DFT results

* Ag2 Na1 S4 Ta1 (P4̄2m, #111): r2SCAN volume of the conventional unit cell (Z = 1) 255.7 Å³
* Au2 Mg3 (R3̄m, #166): SevenNet-l3i5 (machine-learned potential) unit cell volume (hexagonal axes) 303.0 Å³, number of atoms in the cell 15
* Re1 S1 Te1 (P6₃mc, #186): r2SCAN+D3(BJ) volume of the unit cell 123.8 Å³, number of formula units Z 2
* Al1 Pt2 (Cmc2₁, #36): HSE06 conventional cell volume (12 atoms) 181.2 Å³
* Pd1 Ru1 Sc2 (P4/mmm, #123): r2SCAN cell volume V (Z = 1) 67.96 Å³
* Cd3ZnS3Te (R3m): vdW-DF volume of the unit cell (hexagonal axes) 665.4 Å³, number of formula units Z 3
* beta-CsCl: PBEsol unit-cell volume 328.6 Å³, number of atoms in the cell 8
* PbGeSe2 (P4/nmm): PET-MAD-S 1.6 (machine-learned potential) cell volume V (8 atoms) 217.8 Å³, volume per atom 27.23 Å³
* MoZrTi2O8 (P422): CHGNet 0.3.0 (machine-learned potential) unit cell volume (Z = 1) 128.1 Å³
* As4 Cu2 Mg2 Sr3 (P3̄m1, #164): PBEsol conventional cell volume 252.2 Å³, number of formula units Z 1
* Hf2 Nb1 Te6 (P3̄1m, #162): vdW-DF-cx cell volume 249.7 Å³, number of formula units Z 1, volume per atom 27.74 Å³
* As1 I1 W1 (P6̄m2, #187): rev-vdW-DF2 cell volume V (Z = 2) 129.1 Å³
* Ir1 Mo2 Pt5 (Amm2, #38): LDA volume of the unit cell (16 atoms) 233.5 Å³
* Mn1 S2 Sc2 Se2 (P1, #1): BEEF-vdW unit cell volume 195.7 Å³, number of formula units Z 1, volume per atom 27.95 Å³
* Bi2 C3 O9 (Cm, #8): rev-vdW-DF2 volume of the unit cell (Z = 2) 324.8 Å³
* Ga1 Sc3 (Pm3̄m, #221): TPSS unit-cell volume (Z = 1) 82.36 Å³
* Ag3Mg2AsO6 (P3112): r2SCAN conventional cell volume (Z = 3) 433.4 Å³
* rock-salt KF: PBEsol volume of the conventional unit cell 148.8 Å³, number of formula units Z 4, volume per atom 18.61 Å³
* P3 Pt1 (Im3̄, #204): r2SCAN conventional cell volume 540.2 Å³, number of formula units Z 8
* BaSrPb (F-43m): PBEsol unit cell volume 549.1 Å³, number of formula units Z 4
* Ga2 Ni5 Zn1 (I4/mmm, #139): r2SCAN cell volume (16 atoms) 182.7 Å³
* Ca2IrPdP2 (Pmc21): r2SCAN conventional cell volume 235.2 Å³, number of atoms in the cell 12
* Al1 Mn2 Pt2 (I4/mmm, #139): r2SCAN cell volume (10 atoms) 147.0 Å³
* Cs1 Li1 O1 (Cmcm, #63): MACE-MPA-0 (machine-learned potential) (remark: doubtful: it relaxed to a cell whose proportions differ from the given one's by over 8%) cell volume V 322.2 Å³, number of formula units Z 4
* Hf4Co7Ge6 (Im-3m): PBE unit cell volume (Z = 2) 481.8 Å³, volume per atom 14.17 Å³
* Al1 Mg1 (Pmma, #51): CHGNet 0.3.0 (machine-learned potential) cell volume (Z = 2) 77.45 Å³
* C15H16N4O (P-1): r2SCAN+rVV10 unit cell volume (Z = 2) 642.2 Å³
* Ca1 O6 Pb1 Te1 (P312, #149): MACE-MPA-0 (machine-learned potential) unit-cell volume (9 atoms) 131.7 Å³
* Ca3 Ge2 In3 Zn1 (P6̄2m, #189): r2SCAN volume of the unit cell 212.3 Å³, number of atoms in the cell 9, volume per atom 23.59 Å³
* TaNbAl4 (F-43m): WC cell volume V (24 atoms) 374.2 Å³, volume per atom 15.59 Å³
* Hf1 Te3 (P2₁/m, #11): rVV10 unit-cell volume (8 atoms) 241.6 Å³
* LuCoIrGe2 (I-4m2): r2SCAN+SOC unit cell volume 161.8 Å³, number of formula units Z 2